{"compound": "orthorhombic AuUCsS3", "space_group": "Cmcm, orthorhombic", "method": "TM", "DOS within ~0.4 eV of EF [states/eV per atom]": 0.585, "spin polarization near EF [%]": 99.62, "largest atomic spin magnetic moment [Bohr magnetons]": 2.033}
{"compound": "Nb2CN", "space_group": "Imm2", "method": "rev-vdW-DF2", "DOS within ~0.4 eV of EF [states/eV per atom]": 0.493}
{"compound": "trigonal In8N3As4P", "space_group": "P3m1, trigonal", "method": "PBEsol", "DOS within ~0.4 eV of EF [states/eV per atom]": 0.131}
{"compound": "orthorhombic ZnIr2Mo", "space_group": "Cmmm, orthorhombic", "method": "mBEEF", "DOS within ~0.4 eV of EF [states/eV per atom]": 0.499}